[PBEsol] ZnGa₂Po₄ [No. 42]: conventional cell volume (Z = 4) = 902.6 Å³
[PET-OMAD-S (machine-learned potential)] phenacite-type germanium(IV) nitride: cell volume V = 173.1 Å³, number of atoms in the cell = 14
[PBEsol] Ge₂HfZrO₆ [No. 123]: conventional cell volume = 135.4 Å³, number of formula units Z = 1
[HSE06] Zn₂SnSe₃S [No. 8]: unit cell volume = 356.2 Å³, number of atoms in the cell = 14, volume per atom = 25.44 Å³